Calculated properties

At the r2SCAN meta-GGA level, a-Mg70Cu28.5Au1.5 (remark: a learned potential made the glass; this method failed its lab check) shows a total thermal conductivity (100 K) of 3.89 W/(m K), a total thermal conductivity (150 K) of 5.86 W/(m K), a total thermal conductivity (200 K) of 7.78 W/(m K), a total thermal conductivity (250 K) of 9.67 W/(m K), a total thermal conductivity (400 K) of 15.4 W/(m K) and a total thermal conductivity (500 K) of 19.7 W/(m K).
According to r2SCAN meta-GGA, a-Cu50Nb12.5Ni12.5Ti12.5Zr12.5 (remark: a learned potential made the glass; this method failed its lab check) has a total thermal conductivity (100 K) of 2.01 W/(m K), a total thermal conductivity (150 K) of 2.84 W/(m K), a total thermal conductivity (200 K) of 3.61 W/(m K), a total thermal conductivity (250 K) of 4.37 W/(m K), a total thermal conductivity (400 K) of 6.63 W/(m K) and a total thermal conductivity (500 K) of 8.16 W/(m K).
At the r2SCAN meta-GGA level, a-Ti37Zr27Si16B20 (remark: a learned potential made the glass; this method failed its lab check) shows a total thermal conductivity (600 K) of 7.59 W/(m K).